Calculated properties

orthorhombic TiMo (space group Pmmn, orthorhombic) / r2SCAN / titanium 3d occupation number per atom: 2.9 / centre of gravity of the occupied Ti 3d states with respect to the Fermi energy: -1.32 eV / molybdenum 4d occupation number per atom: 5.3 / centre of gravity of the occupied Mo 4d states with respect to the Fermi energy: -2.13 eV
monoclinic Sc4SiTe2Se (space group P2/m, monoclinic) / r2SCAN / scandium 3d occupation number per atom: 1.9 / centre of gravity of the occupied Sc 3d states with respect to the Fermi energy: -2.74 eV / silicon 3p occupation number per atom: 3.4 / centre of gravity of the occupied Si 3p states with respect to the Fermi energy: -2.26 eV / tellurium 5s occupation number per atom: 1.7 / centre of gravity of the occupied Te 5s states with respect to the Fermi energy: -12.37 eV
tetragonal PrGa6 (space group P4/nbm, tetragonal) / r2SCAN / praseodymium 5d occupation number per atom: 2.3 / centre of gravity of the occupied Pr 5d states with respect to the Fermi energy: -2.51 eV / gallium 4s occupation number per atom: 1.0 / centre of gravity of the occupied Ga 4s states with respect to the Fermi energy: -6.72 eV / gallium 4p occupation number per atom: 2.0 / centre of gravity of the occupied Ga 4p states with respect to the Fermi energy: -3.71 eV
AgZnF3 (space group R-3) / r2SCAN / silver 4d occupation number per atom: 10 / Ag 4d-band center vs. VBM (occupied states): -0.80 eV / zinc 3d occupation number per atom: 10 / Zn 3d-band center vs. VBM (occupied states): -4.10 eV / fluorine 2p occupation number per atom: 5.8 / F 2p-band center vs. VBM (occupied states): -3.93 eV